Computed values

Compound	Space group	System	Method	Remark	Result
NbVGaC	P-3m1	-	DFT-r2SCAN	-	reflectivity (450 nm) 48 %; reflectivity (550 nm) 49 %; reflectivity (633 nm) 49 %; reflectivity (650 nm) 48 %
Ga2CrTi6	P-62m	-	DFT-r2SCAN	-	nearest-neighbour bond length d(Ti–Cr) 2.51 angstrom; nearest-neighbour bond length d(Ti–Ga) 2.74 angstrom
Fm-3m Al(111)/P4_2/nmc HfO2(101), fit 2	-	-	r2SCAN+rVV10	this method failed a lab check: work of separation	ideal work of separation 0.915 J/m²
ordered Rb0.5K0.5ScS2	P-6m2	-	PET-OMAD-S (machine-learned potential)	-	bulk elastic modulus 51 GPa
wurtzite-stannite CdCu2GeS4	-	temperature: 300 K	DFT-r2SCAN	-	κ_lat (a axis) 4.8 W/m-K; LTC along the b-axis 3.7 W/m-K; c-axis lattice thermal conductivity 4.7 W/m-K
Sc6S5	C2/m	-	DFT-r2SCAN	-	shear modulus 52 GPa; Young's modulus E 133 GPa
InZr2YN	P4/mmm	-	DFT-r2SCAN	-	Y 4d partial density of states at the Fermi level per eV per Y atom 0.72; Zr 4d partial density of states at the Fermi level per eV per Zr atom 1.25; In 5s partial density of states at the Fermi level per eV per In atom 0.008; In 5p partial density of states at the Fermi level per eV per In atom 0.10; N 2p partial density of states at the Fermi level per eV per N atom 0.078
Zr2MgS4	P2/m	-	DFT-r2SCAN	-	ρλ product along the least favorable axis 162 ×10⁻¹⁶ Ω m²
CdB5O7F3	Cmc21	-	r2SCAN with spin–orbit coupling	-	valence-band spin splitting 0.00 meV; conduction-band spin splitting 0.00 meV
MoNbBa2O6	Fm-3m	pressurized to 10 GPa	vdW-DF2	not the ground state	total magnetic moment per atom 0.0 Bohr magnetons per atom
InNaOS	Pmc2_1	-	DFT-r2SCAN	-	non-SOC r2SCAN band gap 2.46 eV
Rb3Ac2BiS6	C2/m	S vacancy, site 8j at 0.23 0.34 0.71	r2SCAN+rVV10 with HSE06 band edges	-	number of unpaired spins in charge state +2 0.00; number of unpaired spins in charge state +1 1; number of unpaired spins in charge state 0 0.00; number of unpaired spins in charge state -2 0.00
Bi3SbO7	P-1	conduction-band electrons	r2SCAN with spin–orbit coupling	-	maximum power factor divided by relaxation time at 300 K 8.1 ×10¹⁰ W/(m K² s); maximum power factor divided by relaxation time at 600 K 17 ×10¹⁰ W/(m K² s); maximum power factor divided by relaxation time at 900 K 22 ×10¹⁰ W/(m K² s)
R-3m PdCoO2(01-12)/P6_3/mmc Sc2O2S(0001) contact	-	-	r2SCAN+rVV10 with HSE06 band edges	this method failed a lab check: a barrier's change between two metals on one substrate	φ_Bn 1.49 eV; φ_Bp 1.75 eV
Mn3Cu2Te4	Pna2_1	-	DFT-r2SCAN	-	total magnetic moment per atom 0.0 Bohr magnetons per atom
Ti2BaO5	C2	-	DFT-r2SCAN	signs depend on the cell's orientation	piezoelectric tensor component e14 -0.14 C/m²; piezoelectric tensor component e16 -0.09 C/m²; piezoelectric tensor component e21 -0.15 C/m²; piezoelectric tensor component e22 -1.65 C/m²; piezoelectric tensor component e23 -0.16 C/m²; piezoelectric tensor component e25 -0.02 C/m²
Fe2Y2Si2B	C2/m	-	DFT-r2SCAN	-	V_zz(Y) 1.23 ×10²¹ V/m²; Y quadrupolar asymmetry parameter η_Q 0.15; V_zz(Fe) 3.46 ×10²¹ V/m²; Fe quadrupolar asymmetry parameter η_Q 0.76; V_zz(Si) 4.49 ×10²¹ V/m²; Si quadrupolar asymmetry parameter η_Q 0.78
NiCo3	P-6m2	pressurized to 4 GPa	DFT-PBEsol	doubtful: differences from other cells or methods may come from unequal k-meshes, smearings or other settings	MAE (positive for easy axis) 0.009 meV per atom; E_MCA/V (easy axis positive) 0.134 MJ/m³
MgGa(CN2)2(OH)	P1	-	r2SCANh	-	ε_∞ 2.95; frequency of the lowest Γ-point optical mode 54 cm⁻¹; highest zone-centre phonon wavenumber with the longitudinal-optical (LO) correction 3853 cm⁻¹
SrPd9Al2	I41/amd	-	DFT-r2SCAN	-	reflectivity (450 nm) 52 %; reflectivity (550 nm) 55 %; reflectivity (633 nm) 55 %; reflectivity (650 nm) 54 %
Nb2AgB6	P6/mmm	-	DFT (LDA)	-	atomic volume 9 Å^3/atom
RhLiP	P4/nmm	-	DFT-r2SCAN	-	real part of the dielectric function at 633 nm 7.1; imaginary dielectric function ε_2(633 nm) 6.9
SiC	F-43m	Cu migration by the interstitial mechanism, 3C, charge +1	DFT-r2SCAN	-	energy barrier for three-dimensional migration 1.72 eV
Ni3TiP4O16	Pm	-	r2SCAN+U	-	elastic modulus c46 -0.8 GPa